Computed values

Within r2SCAN with HSE06 band edges, nitrogen at the oxygen position (N_O) in barium silver gold oxide Ba4AgAuO6 [Cmcm] (site multiplicity 8, Wyckoff letter e, coordinates 0.15 0 0) is found to have a zero-phonon transition energy for electron capture by the q = 0 defect of 1.59 eV, a relaxation energy E_rel (electron capture, initial charge 0) of 0.64 eV, a mean phonon energy E_ph for capture of an electron by the 0 charge state of 44 meV and a vertical emission energy for radiative electron capture by the 0 state of 0.96 eV.
Within r2SCAN+rVV10 shifted to the HSE06 gap, Tl5BrF4 [C2/m] is found to have a static index of refraction (electronic only) of 2.22, a high-frequency dielectric constant of 4.92, a RI at 589 nm of 2.36, a double refraction at long wavelengths of 0.094, a refractive-index anisotropy at 589 nm of 0.119 and a photon energy at which the direct absorption coefficient reaches 1 μm⁻¹ of 2.74 eV.
RbK3Mo2O8 [P-3m1] was studied in r2SCAN, where its hole effective mass in the ab plane equals 6.7 m₀ and its hole effective mass along the c axis equals 46 m₀.
BiSbNb2O8 [P-1] was studied in r2SCAN, where its volume equals 13.9 Å^3/atom.
Within DD-PBE0, CaTlSCl [R3m] is found to have a theoretical smallest direct gap of 4.365 eV.
YPtCuGa2 [P4/nmm] was studied in r2SCAN, where its formation energy equals -0.77 eV atom⁻¹.
Within r2SCAN+U, the (010) surface of WO(PO4) [Pna21] (ending in O2P over O, from the bulk band edges) is found to have an E_vac − E_VBM of 6.80 eV.
Within r2SCAN+rVV10 with HSE06 band edges, CuBSe2 (110) contacted by TiN (100) (remark: this method failed a lab check: a barrier's change between two metals on one substrate) is found to have an E_c − E_F at the interface of 0.82 eV and an E_F − E_v at the interface of 1.53 eV.
Within HSE06, chlorine at the oxygen position (Cl_O) in amorphous ZrSiO4 (average over sites) (remark: this method missed its lab check; a learned potential made the glass; only 1 of 6 sites gave a value) is found to have an unrelaxed charge transition level from E_VBM, 0 → -1 in the 0 geometry of 5.30 eV and a vertical charge transition level below the CBM, charge 0 to -1 of 0.35 eV.
Manganese at the aluminum position (Mn_Al) (site 1 of 2) in aluminum zirconium carbide Al4Zr2C5 [R-3m] (1 of 12 replaced) was studied in r2SCAN, where its substitutional energy equals 0.95 eV.
the strontium molybdenum oxide SrMo2O5 [Pmmm] was studied in r2SCAN, where its net spin moment equals 0.00 μB/atom.
Within PBEsol, MgSb2C2 [P-3m1] (remark: doubtful: it relaxed to a cell whose proportions differ from the given one's by over 8%; without LO-TO splitting) is found to have a top zone-centre optical mode of 587 cm⁻¹.
Within r2SCAN+rVV10, La4SeS3 [Cmmm] is found to have a real part of the dielectric function at 633 nm of -3.1 and an imaginary part of the dielectric function at 633 nm of 2.0.
Within r2SCAN, LaAc(AsO4)2 [I-4m2] is found to have an energy spacing of the two uppermost valence bands of 0.00 eV.
Within r2SCAN, CrSb2F [I4/mmm] is found to have a ρλ along the worst axis of 37.4 ×10⁻¹⁶ Ω m².
the yttrium nickel aluminum germanide YNiAl4Ge2 [R-3m] was studied in r2SCAN, where its superconducting transition temperature for μ* = 0.10 equals 0.00 K and its superconducting transition temperature for μ* = 0.16 equals 0.00 K.
The vacancy–phosphorus complex (V_Si–P_C) in 4H-carborundum was studied in r2SCAN (remark: P_C–v_Si can rearrange into a lower defect; v_Si can rearrange into a lower defect), where its E_b ((P_C-V_Si)′′ from P_C^{•} + V_Si′′′, energy cost of separating the pair) equals 3.53 eV.
ScTaN2O [P4mm] (10 GPa) was studied in PBEsol, where its electron effective mass equals 0.25 m₀.
Within r2SCAN+U, the magnesium nickel oxide Mg3NiO4 [I4/mmm] is found to have a formation energy of -2.61 eV atom⁻¹.
monolayer ZrSe2 on RhTe2 was studied in r2SCAN+rVV10, where its ideal work of separation (unrelaxed) equals 0.316 J/m², its interfacial spacing equals 3.243 Å, its WF of the contact equals 5.188 eV and its vacuum level (VL) shift due to the added sheet equals 0.006 eV.
Within r2SCAN+rVV10, C14H14MnN2O5S2 [C2/c] is found to have a 2p orbital population per C atom (occupied states) of 2.5, a VBM-referenced center of mass of the occupied C 2p partial DOS of -6.51 eV, a 2p orbital population per O atom (occupied states) of 4.8, a VBM-referenced center of mass of the occupied O 2p partial DOS of -4.95 eV, a 3p orbital population per S atom (occupied states) of 3.8 and a VBM-referenced center of mass of the occupied S 3p partial DOS of -4.09 eV.
Within LDA, the vanadium tungsten nitride VW2N3 [P-62c] is found to have a DOS near E_F (about ±0.4 eV) of 0.494 states/eV per atom.
Within HSE06, the (110) face of Nb-Rh-Co-Ga compound NbRhCoGa [F-43m] (4.3 Å thick layer) is found to have a work function Φ of 4.38 eV.
the Mg-Ir-Pd-In compound Mg4IrPdIn2 [P-6m2] was studied in PBEsol, where its lowest q = 0 optical phonon frequency ν_opt (minus sign if imaginary) equals 58.00 cm⁻¹.